| crystal | space group | theory | magnetic moment [μB/formula unit] |
|---|---|---|---|
| MnFe5Si2 | P4/mmm | r2SCAN | 0.00 |